Calculated properties

formula & space group & theory & remark & result \\
\hline
PI3NH3 & Cm & r²SCAN+D4 & - & total magnetic moment 0.00 μB per formula unit \\
BaGa2I6 (barium gallium iodide) & R3 & r²SCAN+rVV10 & - & magnetic moment per formula unit 0.00 μB \\
CuAgAsO4 & I-4 & optB86b-vdW & other calculations of this phase find no net moment & total magnetic moment 0.98 μB per formula unit \\
Bi3O3SF & I4mm & r²SCAN+rVV10 & - & total magnetic moment 0.00 μB per formula unit \\
Ni5Cu10C2 (nickel copper carbide) & P3m1 & DFT-r2SCAN & the magnetic order is undecided & total magnetic moment 2.98 μB/formula unit \\
GdCu2I5 (gadolinium copper iodide) & C2/c & r²SCAN+rVV10 & - & magnetic moment 7.00 μB per formula unit \\
TbNiP (terbium nickel phosphide) & P6_3/mmc & DFT-r2SCAN & 4f moments left out & net moment per formula unit 0.00 μB \\
Zr12CsGe12Sb8Te4 & Cmmm & r²SCAN+rVV10 & - & net magnetic moment 0.00 μB/formula unit \\
YbWO4 (ytterbium tungsten oxide) & Pbcn & DFT-r2SCAN & - & net magnetic moment 0.00 μB/formula unit \\
Li2CaSi (lithium calcium silicide) & P6_3/mmc & DFT-r2SCAN & - & net magnetic moment per f.u. 0.00 Bohr magnetons \\
BaCaMn2O6 & Fm-3m & DFT-PBEsol & not the ground state & net moment per formula unit 6.00 μB \\
intermetallic NiPd3 & R-3m & DFT-r2SCAN & - & net magnetic moment 1.9 μB/formula unit \\
Sr2Ir6TlGe2Si2As2 & I4/mmm & DFT-r2SCAN & - & total magnetic moment per formula unit 0.00 μB \\
MoK2Cl4Br2 & C2/m & HISS & another spin order may be lower & total magnetic moment 2.00 μB/formula unit \\
HoPd2Ge (holmium palladium germanide) & Pnma & DFT-r2SCAN & 4f moments left out & magnetic moment 0.00 μB per formula unit \\
Li3Ga3SnGe2 (lithium gallium tin germanide) & P6_3mc & DFT-r2SCAN & - & net moment 0.00 μB/formula unit \\
Cu2Se3 (copper selenide) & Pmma & DFT-r2SCAN & - & total magnetic moment per formula unit 0.00 μB \\
Cd5OS4 & I-4m2 & DFT-HSE06 & - & net magnetic moment 0.00 μB/formula unit \\
Zr7C6O2 & P-3m1 & DFT-r2SCAN & - & net magnetic moment 0.00 μB per formula unit \\
intermetallic La3Mg2Rh3 & P6_3/mcm & DFT-r2SCAN & - & total magnetic moment 0.62 μB/formula unit \\
ScNiGe2 (scandium nickel germanide) & Cmcm & DFT-r2SCAN & - & total spin moment per formula unit 0.00 μB \\
intermetallic Mn4FeNi5 & P4/mmm & DFT-PBE & another spin order may be lower & net moment per formula unit 21.17 μB \\
VNaP2S7 & C2 & DFT-PBEsol & another spin order may be lower & total spin moment 2.00 μB per formula unit \\
LaAl3C3 (lanthanum aluminum carbide) & R3m & DFT-r2SCAN & - & magnetic moment 0.00 μB/formula unit \\
intermetallic Pd9In & C2 & DFT-PBE & - & net moment 0.00 μB/formula unit \\
Hg3As4O12 & P-31m & r²SCAN+rVV10 & - & total magnetic moment 0.00 μB/formula unit \\
K2PtSb2 & Cmcm & r²SCAN+rVV10 & the magnetic order is undecided & total magnetic moment 0.3 μB per formula unit \\
TlUCl4 (thallium uranium chloride) & C2/c & r²SCAN+U & - & net magnetic moment 3.0 μB per formula unit \\
intermetallic Fe6Co4NiPt & C2/m & DFT-r2SCAN & another spin order may be lower & total magnetic moment 25.58 μB/formula unit \\
Rb3GaCr2Cl9 (rubidium gallium chromium chloride) & P-3m1 & r²SCAN+U+rVV10 & - & net magnetic moment per f.u. 0.00 Bohr magnetons \\
TmVO4 & I41/a & DFT-r2SCAN & 4f moments left out & total spin moment per formula unit 0.00 μB \\
Sr2Hg3CdO6 & P63/mcm & SCAN & - & magnetic moment 0.00 μB/formula unit \\